Computed values

compound	space group	functional	remark	result
rhombohedral Mn2AlCr3S8	R-3m	HSE06	-	calculated direct gap Eg^dir 2.48 eV
orthorhombic Rb2ZrAs2	Ibam	HSE06	-	calculated direct gap Eg^dir 1.20 eV; calculated SOC-corrected band gap 1.19 eV
BaCo2(PO4)2	R-3	HSE06	-	calculated direct gap Eg^dir 4.29 eV
monoclinic Rb3La2NdS6	C2/m	r2SCAN+rVV10	4f levels left out	calculated direct gap Eg^dir 2.96 eV
tetragonal Bi2CoFeO6	P4mm	HSE06	-	calculated direct gap Eg^dir 3.16 eV; density ρ 7.88 g/cm³; energy above the lowest-energy combination of other phases 30 meV/atom
tetragonal CaCdMnF6	P42nm	HSE06	-	calculated direct gap Eg^dir 4.20 eV
Rb2GaNp3O12	C2/m	r2SCAN+U	-	calculated direct gap Eg^dir 1.49 eV; calculated SOC-corrected band gap 1.08 eV
cubic BaSrBiAlO6	F-43m	HSE06	-	calculated direct gap Eg^dir 1.51 eV
trigonal AcMgTcO6	P312	HSE06	-	calculated direct gap Eg^dir 2.39 eV; calculated SOC-corrected band gap 2.23 eV; calculated minimum direct band gap with spin-orbit coupling 2.31 eV
C6H8Cl2N2Pt	P2/c	HSE06	-	calculated direct gap Eg^dir 2.98 eV; calculated SOC-corrected band gap 2.87 eV; calculated minimum direct band gap with spin-orbit coupling 2.92 eV
monoclinic Rb2Cu2Si8O19	P21/m	HSE06	-	calculated direct gap Eg^dir 4.71 eV
GaSnF5	C2/c	HSE06	-	calculated direct gap Eg^dir 4.97 eV; calculated SOC-corrected band gap 4.93 eV; calculated minimum direct band gap with spin-orbit coupling 4.94 eV